DFT results

Task: estimate the DFT-r2SCAN result for monoclinic In2Si2O7 (space group #12).
Answer: dimensionless Fröhlich hole–LO-phonon coupling strength 6.9 and electron Fröhlich coupling constant 1.8

Task: estimate the DFT-r2SCAN result for massicot (PbO).
Answer: dimensionless Fröhlich hole–LO-phonon coupling strength 6.1 and electron Fröhlich coupling constant 1.3